Computed values

Compound & Space group & Method & Remark & Result \\
\hline
Y2Ta2O7Cl2 & C2/m & r²SCAN & - & unit cell volume 366.1 Å³; number of atoms in the cell 26 \\
In3Al2SbTe6 & C2/m & PET-MAD-S 1.6 (machine-learned potential) & - & unit cell volume 716.1 Å³; number of formula units Z 2 \\
Bi2FeSbO8 & Cmmm & r²SCAN & - & unit cell volume (24 atoms) 315.1 Å³ \\
CaZnSiTe4 & I-4 & r²SCAN & - & unit cell volume (14 atoms) 485.0 Å³; volume per atom 34.65 Å³ \\
PdAu14Sb & Amm2 & r²SCAN & - & unit cell volume (32 atoms) 568.0 Å³ \\
C15 Laves phase CeIr2 & - & r2SCAN0 & - & unit cell volume (24 atoms) 442.6 Å³; volume per atom 18.44 Å³ \\
RbAcSiSe4 & P2_1 & r2SCAN+rVV10 & - & unit cell volume 430.4 Å³; number of atoms in the cell 14 \\
LiMgHgBi & F-43m & HSE & - & unit cell volume (16 atoms) 365.9 Å³; volume per atom 22.87 Å³ \\
Al4N2PAs & I-4 & r²SCAN & - & unit cell volume 240.6 Å³; number of formula units Z 2; volume per atom 15.04 Å³ \\
Sr4SbCl5 & Immm & r2SCAN+rVV10 & - & unit cell volume 641.0 Å³; number of formula units Z 2 \\
Ru2Pt & Immm & GGA-PBE & - & unit cell volume (Z = 2) 86.32 Å³ \\
W4NiB4H & Immm & r²SCAN & - & unit cell volume (20 atoms) 190.4 Å³; volume per atom 9.520 Å³ \\
Sr2ZnAl6 & C2/m & PET-MAD-S 1.6 (machine-learned potential) & - & unit cell volume (Z = 2) 389.9 Å³ \\
RbZr10O4N8 & P2/m & r²SCAN & - & unit cell volume (Z = 1) 314.2 Å³; volume per atom 13.66 Å³ \\
K3CoZn2F9 & C2/m & PBE+U & - & unit cell volume 422.4 Å³; number of atoms in the cell 30 \\
LaCoSb & I4_1md & HSE & doubtful: it relaxed to a cell whose proportions differ from the given one's by over 8% & unit cell volume (Z = 4) 279.3 Å³ \\
Zn3Al2S5Se & R3 & r²SCAN & - & unit cell volume (hexagonal axes, Z = 3) 699.5 Å³ \\
ZnZrBi & P4/nmm & GGA-PBEsol & - & unit cell volume 132.1 Å³; number of atoms in the cell 6; volume per atom 22.01 Å³ \\
Li4Co3Mn(PO4)4 & Pm & r2SCAN+U & - & unit cell volume 288.1 Å³; number of atoms in the cell 28 \\
LuAl2Si2 & P-3m1 & r²SCAN & - & unit cell volume (5 atoms) 96.10 Å³ \\
scheelite-type ScVO4 & I41/a & r2SCAN+rVV10 & - & unit cell volume (24 atoms) 247.4 Å³ \\
Ba7Bi3S2 & I4/mmm & SevenNet-l3i5 (machine-learned potential) & - & unit cell volume 1069 Å³; number of atoms in the cell 24 \\
HfW2N2 & Immm & r2SCAN+rVV10 & - & unit cell volume (10 atoms) 119.2 Å³ \\
Fe13Sn3 & Pm-3m & PET-OMat-S (machine-learned potential) & - & unit cell volume 210.5 Å³; number of atoms in the cell 16 \\